Calculated properties

## Ta2Ru5As (#55)
r²SCAN+D3(BJ)-ATM results
volume of the conventional unit cell: 231.3 Å³
number of atoms in the cell: 16
volume per atom: 14.45 Å³

## BaCaAu2AsP (C2/m)
DFT (r2SCAN) results
volume of the conventional unit cell (24 atoms): 575.1 Å³

## Bi2Hf5S13 (#12)
r²SCAN+rVV10 results
volume of the conventional unit cell (40 atoms): 955.2 Å³
volume per atom: 23.88 Å³

## LiMgAlF6 (#149)
hybrid DFT (HSE06) results
volume of the conventional unit cell (9 atoms): 96.30 Å³